Crystal, Space group, Theory, Result
TaNbO4, Cmmm, SevenNet-0 (machine-learned potential), unit cell volume 145.6 Å³; number of atoms in the cell 12
Sr2Sn4Sb3As, Cm, hybrid DFT (HSE06), unit cell volume 628.6 Å³; number of formula units Z 2
rock-salt cadmium telluride, -, r2SCAN+rVV10, unit cell volume (8 atoms) 221.4 Å³
RbLiZnS2, I-4m2, DFT (r2SCAN), unit cell volume (Z = 2) 216.0 Å³
ZrSi2-type hafnium digermanide, -, DFT (r2SCAN), unit cell volume (12 atoms) 212.5 Å³
RuPdP, F-43m, MACE-MPA-0 (machine-learned potential), unit cell volume 175.7 Å³; number of atoms in the cell 12; volume per atom 14.64 Å³
WCrO6, Pmma, DFT-PBEsol, unit cell volume 218.1 Å³; number of atoms in the cell 16
Li3Hg2In3S8, P-4, hybrid DFT (HSE06), unit cell volume (Z = 1) 377.5 Å³
ZrInSe, P4/nmm, r2SCAN+rVV10, unit cell volume (Z = 2) 130.0 Å³
CaAgSeF, P4/nmm, DFT (r2SCAN), unit cell volume (8 atoms) 147.0 Å³
Pd2AgH2, I4/mmm, DFT (r2SCAN), unit cell volume (Z = 2) 103.9 Å³
Mg2HfAsO6, R3, DFT-PBEsol, "unit cell volume (hexagonal axes, Z = 3) 325.7 Å³"
CrCo2In, Fm-3m, DFT (r2SCAN), unit cell volume (Z = 4) 209.5 Å³; volume per atom 13.09 Å³
Hf3V6MnAl2, P3m1, DFT (r2SCAN), unit cell volume (12 atoms) 197.0 Å³
SnPbSSe, P3m1, rev-vdW-DF2, unit cell volume 134.4 Å³; number of atoms in the cell 4
Ga3As2Sb, Pm, DFT (r2SCAN), unit cell volume 296.2 Å³; number of atoms in the cell 12; volume per atom 24.68 Å³